Computed values

BaIrNiAu (space group R3m) by PBEsol+DMFT → Sommerfeld coefficient γ 8.760 mJ/(mol K²)
Ba2Au3Zn (space group Fmmm) by r²SCAN → ΔE_hull 0.0 meV per atom, E_coh 3.35 eV/atom, DOS(EF) 0.67 per eV per atom, band value of the electronic specific heat coefficient 9.48 mJ/(mol K²), calculated density 9.14 g/cm³, E_form (SOC) -0.709 eV/atom
CoPdNi4 (space group C2/m), ε_[100] = -1.5%, uniaxial by PBEsol+DMFT → Sommerfeld coefficient γ 161.88 mJ/(mol K²)
Rb (space group Im-3m) by r²SCAN → ΔE_hull 0.0 meV per atom, E_coh 0.75 eV/atom, DOS(EF) 0.84 per eV per atom, band value of the electronic specific heat coefficient 1.98 mJ/(mol K²), calculated density 1.50 g/cm³; vs measured: cohesive energy = 19.6 kcal/mol (heat of atomization), Sommerfeld coefficient = 2.41 mJ/(mol K²) (low-temperature calorimetry), density = 1.5 g/cm³ (293 K)
TbOsB4 (space group Pbam) by r²SCAN (remark: 4f levels left out) → ΔE_hull 0.0 meV per atom, DOS(EF) 0.13 per eV per atom, band value of the electronic specific heat coefficient 1.92 mJ/(mol K²), calculated density 10.59 g/cm³, E_form (SOC) -0.634 eV/atom
BaIn2Si3O10 (space group P2_1/m) by r²SCAN → heat capacity Cv at 50 K 46 J/(mol K), heat capacity Cv at 100 K 117 J/(mol K), heat capacity Cv at 200 K 214 J/(mol K), heat capacity Cv at 298 K 274 J/(mol K), heat capacity Cv at 600 K 352 J/(mol K), heat capacity Cv at 1000 K 381 J/(mol K)
TiMn2Ga5 (space group I4/mmm) by r²SCAN → ΔE_hull 10 meV per atom, E_coh 3.47 eV/atom, DOS(EF) 0.31 per eV per atom, band value of the electronic specific heat coefficient 5.92 mJ/(mol K²), calculated density 7.24 g/cm³
NbSe5 (space group Cmcm) by r2SCAN+rVV10 → ΔE_hull 61 meV per atom, E_coh 3.86 eV/atom, DOS(EF) 0.24 per eV per atom, band value of the electronic specific heat coefficient 3.42 mJ/(mol K²), calculated density 5.42 g/cm³